compound & space group & system & theory & result \\
\hline
MnAlSi & I4mm & interstitial H, in the growth that favours it most & r2SCAN with HSE06 band edges & defect formation energy at the valence band maximum (q = +1) 0.42 eV; defect formation energy at the valence band maximum (q = 0) 1.86 eV \\
LaNiIrSnP & P4/nmm & - & DFT (r2SCAN) & PDOS(EF) of lanthanum 5d orbitals per eV per atom of La 0.68; PDOS(EF) of lanthanum 4f orbitals per eV per atom of La 0.085; PDOS(EF) of nickel 3d orbitals per eV per atom of Ni 0.65; PDOS(EF) of iridium 5d orbitals per eV per atom of Ir 0.47; PDOS(EF) of tin 5s orbitals per eV per atom of Sn 0.021; PDOS(EF) of tin 5p orbitals per eV per atom of Sn 0.29 \\
FeMn2N2 & I4/mmm & - & DFT (r2SCAN) & net spin moment 0.00 Bohr magnetons per atom \\
Y2Sc3Ni3 & Pbcm & - & DFT (r2SCAN) & crystallographic density Dx 4.99 g cm⁻³; ΔE vs. competing phases 22 meV atom⁻¹; cohesive energy per atom 4.61 eV atom⁻¹; DOS at EF 0.77 per eV per atom \\